Simulation summary

r2SCAN meta-GGA run on Na2Mn(SO4)F2 [C2/c], element: Na finished: avg. E_bind of Na in the lattice = 4.26 eV per atom, average voltage for full Na extraction = 4.26 V, relative volume increase over the lattice with all sodium extracted = 27.3 %, E_hull of the fully Na-depleted phase (that phase excluded from the hull) = 86 meV/atom, theoretical gravimetric energy density (Na-ion cathode) = 971 Wh/kg
r2SCAN+U run on NaTi2VO6 [C2/m], element: Na finished: avg. E_bind of Na in the lattice = 2.29 eV per atom, average voltage for full Na extraction = 2.29 V, relative volume increase over the lattice with all sodium extracted = 2.1 %, E_hull of the fully Na-depleted phase (that phase excluded from the hull) = 32 meV/atom, maximum strain on full Na extraction = 2.0 %